{"formula": "La2ScRh4Si3", "sg": "P-4m2", "xc": "DFT-r2SCAN", "C11 [GPa]": 203, "C12 [GPa]": 111, "C13 [GPa]": 108, "C33 [GPa]": 182, "C44 [GPa]": 48.3, "C66 [GPa]": 71.7}
{"formula": "Mg2CrSbO6", "sg": "P21/m, monoclinic", "xc": "r2SCAN+U", "C44 [GPa]": 83.9, "C55 [GPa]": 104, "C66 [GPa]": 93.5, "C15 [GPa]": 0.7, "C25 [GPa]": -3.2, "C35 [GPa]": 5.8}
{"formula": "Ni2CoSbO6", "sg": "P1, triclinic", "xc": "r2SCAN+U", "C11 [GPa]": 325, "C12 [GPa]": 147, "C13 [GPa]": 138, "C22 [GPa]": 317, "C23 [GPa]": 130, "C33 [GPa]": 286}
{"formula": "Ca2LaRuO6", "sg": "P-1", "xc": "DFT-r2SCAN", "C45 [GPa]": 7.8, "C46 [GPa]": 3.6, "C56 [GPa]": 3.6}
{"formula": "B2 AuCd", "xc": "DFT-r2SCAN", "C11 [GPa]": 108, "C12 [GPa]": 106, "C44 [GPa]": 43.9, "observed": "C11 90.3 GPa (bcc, single crystal, ordered), C12 82.9 GPa (bcc, single crystal, ordered), C44 43.9 GPa (bcc, single crystal, ordered)"}
{"formula": "HfTaNi6", "sg": "P-6m2, hexagonal", "xc": "DFT-r2SCAN", "C11 [GPa]": 373, "C12 [GPa]": 155, "C13 [GPa]": 138, "C33 [GPa]": 398, "C44 [GPa]": 68.6}
{"formula": "Sr8Ca2Mg", "sg": "C2/m, monoclinic", "xc": "DFT-r2SCAN", "C44 [GPa]": 11.4, "C55 [GPa]": 7.0, "C66 [GPa]": 6.5, "C15 [GPa]": -3.1, "C25 [GPa]": -3.1, "C35 [GPa]": 8.4}
{"formula": "Cs4SnGeS6", "sg": "Cm", "xc": "r2SCAN+rVV10", "C44 [GPa]": 4.1, "C55 [GPa]": 10.1, "C66 [GPa]": 2.5, "C15 [GPa]": 5.9, "C25 [GPa]": -0.1, "C35 [GPa]": -0.9}
{"formula": "kappa-aluminum trifluoride", "xc": "DFT-r2SCAN", "C11 [GPa]": 228, "C12 [GPa]": 82.0, "C13 [GPa]": 35.9, "C33 [GPa]": 316, "C44 [GPa]": 54.0, "C66 [GPa]": 89.4}
{"formula": "HoCuS2", "sg": "Pnma, orthorhombic", "xc": "DFT-r2SCAN", "C44 [GPa]": 25.5, "C55 [GPa]": 45.2, "C66 [GPa]": 26.5}
{"formula": "Co2Ni2Rh", "sg": "C2/m", "xc": "DFT-r2SCAN", "C44 [GPa]": 144, "C55 [GPa]": 87.0, "C66 [GPa]": 132, "C15 [GPa]": 44.4, "C25 [GPa]": 7.9, "C35 [GPa]": -52.8}
{"formula": "Zr3Ag2", "sg": "I4/mmm, tetragonal", "xc": "DFT-r2SCAN", "C11 [GPa]": 147, "C12 [GPa]": 83.7, "C13 [GPa]": 91.3, "C33 [GPa]": 128, "C44 [GPa]": 70.9, "C66 [GPa]": 54.9}